{"formula": "CaZrO3(100)/CuInSe2(110), fit 2", "xc": "r2SCAN+rVV10", "work per unit area to separate the interface into two free surfaces [J/m2]": 1.10, "shortest distance across the interface [Å]": 2.00, "dipole-induced potential shift at the interface [eV]": -1.11}
{"formula": "chalcopyrite magnesium silicon arsenide", "case": "Nd-for-Mg substitution, defect formation energy minimized over growth conditions", "xc": "r2SCAN with HSE06 band edges", "formation energy E_f of the defect with charge +1 for a Fermi level at the top of the valence band [eV]": 1.10, "formation energy E_f of the defect with charge 0 for a Fermi level at the top of the valence band [eV]": 2.79, "formation energy E_f of the defect with charge -1 for a Fermi level at the top of the valence band [eV]": 4.69, "formation energy E_f of the defect with charge -2 for a Fermi level at the top of the valence band [eV]": 7.21}